Task: estimate the r2SCAN meta-GGA result for Ge3Ni4Si (P21/m, No. 11).
Answer: mean linear thermal expansion at 300 K 11.7 ppm/K, electrons part of thermal expansion 0.1 ppm/K, mean Gruneisen parameter at 300 K 1.78, thermal pressure at 300 K 5.2 MPa/K and zero point swelling 0.55 % of volume

Task: estimate the GGA-PBEsol result for CaSiPAs (I212121) (remark: doubtful).
Answer: static permittivity 24.0

Task: estimate the r2SCAN meta-GGA result for Ga2La3Si (Pnma, No. 62).
Answer: mean Bader charge (La) 1.21 e, mean Bader charge (Ga) -1.21 e and mean Bader charge (Si) -1.22 e

Q: What does DFT-LDA give for HfS (I41md)?
A: The energy relative to the P-6m2 structure is 19.19 meV/atom.

Q: What does GGA-PBEsol give for HfIrNiPt (Pmmm, No. 47)?
A: The net moment is 0.03 μB per atom.

Task: estimate the r2SCAN meta-GGA result for B4MoRh2 (Immm, No. 71).
Answer: states at the Fermi level per eV per atom of its element (Mo 4d) 0.59, states at the Fermi level per eV per atom of its element (Rh 4d) 0.34 and states at the Fermi level per eV per atom of its element (B 2p) 0.098

Q: What does r2SCAN shifted to the HSE06 gap give for Bi14O36Se5 (C2, No. 5)?
A: The refractive index at 589 nm (perpendicular to the ab plane) is 2.20, the refractive index at 589 nm (along b) is 2.25 and the refractive index at 589 nm (along a) is 2.27.

Q: What does r2SCAN meta-GGA give for BaIr2P2 (I4/mmm, No. 139)?
A: The reflectance (450 nm) is 33 %, the reflectance (550 nm) is 38 %, the reflectance (633 nm) is 38 % and the reflectance (650 nm) is 39 %.